* F6 Li3 Sc1 in P3̄c1: PBE0 total magnetic moment 0.00 μB per formula unit
* TlFeO3 in P63/mmc: r²SCAN total magnetic moment 0.00 μB per formula unit
* As1 Fe2 in Pmmn: r2SCAN+rVV10 total magnetic moment 5.6 μB per formula unit
* CoSb₃ skutterudite: r²SCAN total magnetic moment 0.00 μB per formula unit
* CuSn2As3 in Cmc21: r2SCAN+rVV10 total magnetic moment 0.00 μB per formula unit
* K3RhCl6 in P21/c: r²SCAN total magnetic moment 0.00 μB per formula unit
* Al1 O3 Sb1 in R3m: r²SCAN total magnetic moment 0.00 μB per formula unit
* Mg4ZnO5 in I4/m: r2SCAN+rVV10 total magnetic moment 0.00 μB per formula unit
* Ga7 Ni6 in R3̄: r²SCAN total magnetic moment 0.00 μB per formula unit
* S7 Th8 in Fm3̄m: GGA-PBE total magnetic moment 0.00 μB per formula unit
* Mg(OH)2·H2O in P1: rev-vdW-DF2 total magnetic moment 0.00 μB per formula unit
* Ag2MnSiSe4 in Pmn21: r2SCAN+rVV10 total magnetic moment 0.00 μB per formula unit
* Mn4 Os1 V5 in P4/mmm: r²SCAN total magnetic moment 0.61 μB per formula unit
* Ba2 Ca1 Ga6 in P6/mmm: r²SCAN total magnetic moment 0.00 μB per formula unit
* Co1 Cs2 O3 in C2/m: r²SCAN total magnetic moment 0.00 μB per formula unit
* Ag1 Ni3 in Pmm2: r²SCAN (remark: another spin order may be lower) total magnetic moment 2.08 μB per formula unit